Crystal, Symmetry, System, Theory, Result
trigonal Ba3SrNb2O9, No. 164, -, r²SCAN, average Bader charge of Ba 1.60 e; average Bader charge of Sr 1.59 e; average Bader charge of Nb 2.82 e; average Bader charge of O -1.34 e
tetragonal MgTa2N4, No. 91, -, r²SCAN, magnetic moment per atom 0.00 μB/atom
monoclinic Sc2Br2Cl, No. 12, -, r²SCAN+SOC, VB spin splitting 0.00 meV; linear spin-splitting coefficient for holes 0.00 eV Å; spin-orbit-induced spin splitting in the conduction band 0.00 meV; coefficient α of the linear-in-k spin splitting in the conduction band 0.00 eV Å
LaLuS3, Cmcm, -, r²SCAN, formation energy relative to the convex hull 0.0 meV atom⁻¹; cohesive energy 5.87 eV/atom; crystal density 5.76 g/cm³
Zn2GaPN4, I-4, Si on Ga's site, HSE, (1+/0) defect level above the top of the valence band 3.84 eV; donor ionization energy (1+/0) 0.04 eV
orthorhombic BaPdF5, No. 71, -0.5% (001) biaxial strain, r²SCAN, calculated bandgap 0.00 eV
orthorhombic Cu2Cd2O5, No. 43, -, r²SCAN, magnetic moment per atom 0.00 μB/atom
hexagonal Hf5ZnSb3, No. 193, -, r²SCAN, Hf RMS displacement per axis at 0 K 0.031 Å; Zn RMS displacement per axis at 0 K 0.040 Å; Sb RMS displacement per axis at 0 K 0.033 Å
Mn2Al3Ga3, C222, -, PET-OMat-S (machine-learned potential), mean atomic volume 14.3 A^3/atom
hexagonal SrIn4Sn, No. 191, -, r²SCAN, ρλ figure of merit along the worst transport axis 25.3 ×10⁻¹⁶ Ω m²
YMg2Sn2, Cmcm, -, r²SCAN, density of states at the Fermi level 0.30 per eV per atom
triclinic C8H9BF5NS, No. 2, -, r²SCAN+rVV10, occupation n_2p per C atom 2.5; occupied C 2p band center relative to the valence band maximum -5.66 eV; occupation n_1s per H atom 0.7; occupied H 1s band center relative to the valence band maximum -4.73 eV; occupation n_2p per B atom 2.2; occupied B 2p band center relative to the valence band maximum -2.74 eV